Computed values

When tin-119 Mössbauer spectra of Ca$_{5}$Sn$_{3}$ (space group I4/mcm) is calculated with r2SCAN, the average Mössbauer isomer shift (IS) referenced to CaSnO$_{3}$ or SnO$_{2}$ is 1.91 mm/s.
When tin-119 Mössbauer spectra of AuSn$_{3}$As$_{2}$ (space group Immm) is calculated with r2SCAN, the average Mössbauer isomer shift (IS) referenced to CaSnO$_{3}$ or SnO$_{2}$ is 2.49 mm/s.
We ran r2SCAN on tin-119 Mössbauer spectra of Sn$_{5}$As$_{4}$S (space group I4/mmm) and found that its average Mössbauer isomer shift (IS) referenced to CaSnO$_{3}$ or SnO$_{2}$ is 2.77 mm/s.
We ran r2SCAN on the 119Sn Mössbauer spectrum of Sr2Rh3PtSn4 (space group P-4m2) and found that its average Mössbauer isomer shift (IS) referenced to CaSnO$_{3}$ or SnO$_{2}$ is 1.72 mm/s.
When tin-119 Mössbauer spectra of Remeika phase Ca$_{3}$Co$_{4}$Sn$_{13}$ is calculated with r2SCAN, the average Mössbauer isomer shift (IS) referenced to CaSnO$_{3}$ or SnO$_{2}$ is 2.23 mm/s.
We ran r2SCAN on tin-119 Mössbauer spectra of Ca$_{2}$MgPt$_{2}$Sn$_{3}$ (space group Cm) and found that its average Mössbauer isomer shift (IS) referenced to CaSnO$_{3}$ or SnO$_{2}$ is 1.83 mm/s.
When tin-119 Mössbauer spectra of In$_{8}$Sn$_{3}$ (space group C2/m) is calculated with r2SCAN, the average Mössbauer isomer shift (IS) referenced to CaSnO$_{3}$ or SnO$_{2}$ is 2.81 mm/s.